With DFT-HSE06, we obtain for an In_Zn center in Ca₃ZnO (R3̄m, rhombohedral) (1-in-7 replacement) a substitutional energy of -1.1 eV. Calculations on a Se_Cu center in chalcopyrite copper indium sulfide (1-in-8 replacement) with DFT-r2SCAN yield a substitutional energy of 2.5 eV. With DFT-PBEsol, we obtain for As substituting for Te (site 2 of 3) in In4HgTe3 (P2/c) (1 in 12) a substitutional energy of 0.5 eV. Calculations on a Sn_S center (site 8 of 8) in zinc sulphide (P3m1, trigonal) (1-in-24 replacement) with vdW-DF2 (remark: doubtful: it includes the strain energy of another functional's geometry) yield a substitutional energy of 4.2 eV. With r²SCAN+D3(BJ), we obtain for a Pb_Sn center in SnInO₄ (I4̄m2, tetragonal) (1-in-5 replacement) (remark: doubtful: it includes the strain energy of another functional's geometry) a substitutional energy of 2.9 eV. With r²SCAN+D3(BJ)-ATM+SOC, we obtain for a Sc_Hf center in Ba₂LaHfO₆ (C2/m, monoclinic) (1-in-4 replacement) (remark: doubtful: it includes the strain energy of another functional's geometry) a substitutional energy of 3.3 eV. Calculations on a Si_Ga center (next to 6 Ga, 3 Rh, 4 Ru and 1 Sc) in ScRu₂RhGa₄ (R3̄m, rhombohedral) (1-in-16 replacement) with DFT-PBEsol yield a substitutional energy of -0.3 eV. With PET-OMat-S (machine-learned potential), we obtain for a Pb_Sn center in In₃Sn (P4/mmm, tetragonal) (1-in-8 replacement) (remark: doubtful) a substitutional energy of 0.0 eV. With PET-OMat-S (machine-learned potential), we obtain for a P_As center in Pb₂AsI (R3m, rhombohedral) (1-in-7 replacement) a substitutional energy of 0.1 eV. Calculations on a B_Si center (site 2 of 3) in Si₇CGe₆ (R3, rhombohedral) (1-in-14 replacement) with DFT-PBEsol yield a substitutional energy of 1.1 eV. With PET-OMAD-S (machine-learned potential), we obtain for Bi substituting for Sn (site 1 of 2) in SnSi3C2Ge2 (Pm) (1 in 4) a substitutional energy of 1.6 eV.